Computed values

NaFe2Mo2O8(OH)·H2O [Cm]
functional: r2SCAN+U
θ_CW: -23 K

cesium tetrachloroferrate(III) [Pnma]
functional: r2SCAN+U+rVV10
θ_CW: -34 K

MoFe4Al3 [P4/mmm]
functional: DFT-r2SCAN
remark: The state that began with all its spins parallel has lost its moments, and lies 65 meV per spin above this order in r2SCAN, which is far less than parallel spins do in the model. So its spins don't follow the model, and none of these values can be relied on
θ_CW: -735 K

Li4Fe3AlO8 [R-3m]
functional: r2SCAN+U
θ_CW: 54 K

CuSeF [P2/m]
functional: DFT-r2SCAN
θ_CW: -3.7 K

Sr2TaMoO6 [P21/c]
functional: DFT-r2SCAN
θ_CW: -428 K

Cu5MnBr12 [C2/m]
functional: r2SCAN+U+rVV10
θ_CW: -27 K

Ba2LuOsO6 [Fm-3m]
functional: DFT-r2SCAN
θ_CW: -385 K

TiCoIn5 [P4/mmm]
functional: DFT-r2SCAN
remark: The state that began with all its spins parallel has lost its moments, and lies 43 meV per spin above this order in r2SCAN, which is far less than parallel spins do in the model. So its spins don't follow the model, and none of these values can be relied on
θ_CW: -382 K

Y2MnAlC [P4/mmm]
functional: DFT-r2SCAN
θ_CW: -803 K
highest magnon speed: 96 km s⁻¹

PbMnInCl5 [C2/c]
functional: r2SCAN+U+rVV10
θ_CW: -4.4 K

Na2CrH2F8 [C2/m]
functional: r2SCAN+U
θ_CW: 0.56 K

Gd3AgGeS7 [P63]
functional: DFT-r2SCAN
θ_CW: -3.4 K

LiCrW2O8 [C2/c]
functional: r2SCAN+U
θ_CW: -3.2 K

CaMnBr4 [C2/m]
functional: r2SCAN+U+rVV10
θ_CW: 0.32 K

Ti6PdSn2 [P-62m]
functional: DFT-r2SCAN
remark: With all its spins parallel, the crystal lies 29 meV per spin above this order in r2SCAN, which is far less than in the model. So its spins don't follow the model, and none of these values can be relied on
θ_CW: -426 K

BiFePaO6 [Cmm2]
functional: r2SCAN+U
θ_CW: -31 K

KIr(HF2)F4 [P1]
functional: DFT-r2SCAN
θ_CW: 0.23 K

FeHfCl6 [C2/c]
functional: r2SCAN+U+rVV10
θ_CW: -2.3 K

MnF3·3H2O [P21/c]
functional: r2SCAN+U+rVV10
θ_CW: 9.0 K

potassium hexachlororuthenate(IV) [C2/m]
functional: r2SCAN+rVV10
θ_CW: -60 K

FePO4 [P6422]
functional: r2SCAN+U
θ_CW: -131 K
experiment: FePO4 (trigonal, P3121): Curie-Weiss temperature -60 K

MgZn2Mn3O8 [P1]
functional: r2SCAN+U
θ_CW: 62 K

ZnMnSnF6 [P-31c]
functional: r2SCAN+U
θ_CW: 0.35 K